First-principles data

formula, symmetry, theory, unit-cell volume (Z = 2) [Å³]
MoSi2-type ZnTi2, "I4/mmm, no. 139", PBE, 98.10